First-principles data

With PBEsol+DMFT, we obtain for RhCo2 in P4/nmm an electronic heat capacity coefficient γ of 39.36 mJ/(mol K²).
With r2SCAN, we obtain for hafnium (Hf) in P6_3/mmc a vibrational entropy (50 K) of 7.6 J/(mol K), a vibrational entropy (100 K) of 20.2 J/(mol K), a vibrational entropy (200 K) of 36.1 J/(mol K), a vibrational entropy (298 K) of 45.8 J/(mol K), a vibrational entropy (600 K) of 63.0 J/(mol K) and a vibrational entropy (1000 K) of 75.7 J/(mol K). In the lab, Hf (α hexagonal, P63/mmc) shows a standard entropy of 43.6 J/(mol K).
Calculations on VSe3 in P21/m with r2SCAN+rVV10 yield an energy above hull of 66 meV/atom, a cohesive energy of 3.84 eV/atom, a states at Fermi level of 0.36 per eV per atom, an unenhanced Sommerfeld coefficient of 3.40 mJ/(mol K²) and a density of 5.92 g/cm³.
With r2SCAN+rVV10, we obtain for Ge3Te4 in R-3m an energy above hull of 29 meV/atom, a cohesive energy of 3.20 eV/atom, a states at Fermi level of 0.61 per eV per atom, an unenhanced Sommerfeld coefficient of 10.15 mJ/(mol K²), a density of 6.34 g/cm³ and a formation energy with spin-orbit coupling of -0.030 eV/atom.